Calculated properties

Formula, Symmetry, Case, Method, Remark, Result, experiment
Bi2 Co1 O8 Pt1, Cmmm, -, r2SCAN+U, -, logarithmic volume derivative of the magnetic moment 0.22; bulk modulus (K) 172 GPa, -
amorphous Ge40Sb26Se20Te14, -, -, r2SCAN+rVV10, a learned potential made the glass; this method failed its lab check; its conductivities tend to be low, thermal conductivity at 100 K from Allen-Feldman theory 0.156 W m⁻¹ K⁻¹; thermal conductivity at 150 K from Allen-Feldman theory 0.165 W m⁻¹ K⁻¹; thermal conductivity at 200 K from Allen-Feldman theory 0.168 W m⁻¹ K⁻¹; thermal conductivity at 250 K from Allen-Feldman theory 0.170 W m⁻¹ K⁻¹; thermal conductivity at 400 K from Allen-Feldman theory 0.171 W m⁻¹ K⁻¹; thermal conductivity at 500 K from Allen-Feldman theory 0.172 W m⁻¹ K⁻¹, -
In1 Sc3, Pmmn, -, r2SCAN, -, ρ_calc 4.47 g/cc, "In1 Sc3 (hexagonal, P63/mmc): density = 4.38 g/cm³"
sudovikovite (PtSe2), -, -, "r2SCAN, for the best-conducting or the mean polarisation", above a zero of ε1 at 0.31 eV that is too damped to count, ħω_p of the lowest plasmon (most conductive polarisation or polarisation average) 21.77 eV, -
"F-43m BeTe(110) on P-4m2 AlGaAs2(100) [zincblende (110)], fit 3", -, -, r2SCAN+rVV10, -, interfacial separation energy per unit area 0.56 J m-2; shortest interfacial contact distance 2.25 Å; potential step due to the interface dipole -0.12 eV, -
BaAg(SeO3)2, C2/c, -, r2SCAN, has imaginary modes; without LO-TO splitting, highest Γ-point phonon frequency 855 cm-1, -
Sc0.733Y0.267S, Fm-3m, chemically disordered alloy, r2SCAN, -, mean nearest-neighbour Sc–S distance 2.63 Å; mean nearest-neighbour Y–S distance 2.71 Å, -
SrCaZn2F8, I-4, "(101) surface, ending in F over Zn, F, F and SrF, from the bulk band edges", r2SCAN, -, surface ionisation energy 8.6 eV, -
ZrTiSnO6, P42nm, -, HSE06, -, calculated minimum direct band gap 3.70 eV; calculated band-gap energy (incl. SOC) 3.70 eV; calculated minimum vertical band gap in the presence of SOC 3.70 eV, -
Al1 Cr4 Mn5, P4/mmm, -, r2SCAN, "metallic, and in good metals electrons carry most of the heat", ratio of bulk to shear moduli (K/G) 1.41; longitudinal wave speed c_L 5.22 km/s; transverse wave speed c_T 3.15 km/s; Debye-averaged speed of sound 3.49 km/s; Debye temp. 429 K; theoretical minimum κ_L 1.1 W m⁻¹ K⁻¹, -
ordered Cd0.5Hg0.25Zn0.25Te, Pm, -, HSE06, -, calculated band gap 1.2 eV, -
Ho2Pt, Pnma, -, r2SCAN, -, elastic stiffness C11 107 GPa; elastic stiffness C12 56.3 GPa; elastic stiffness C13 57.8 GPa; elastic stiffness C22 122 GPa; elastic stiffness C23 63.9 GPa; elastic stiffness C33 122 GPa, -